- SbH₃SO₄F₆ (No. 2): r²SCAN r²SCAN bandgap excluding SOC 5.51 eV
- Pb₄S₃Te (No. 38): GGA-PBEsol formation energy from the elements -0.47 eV atom⁻¹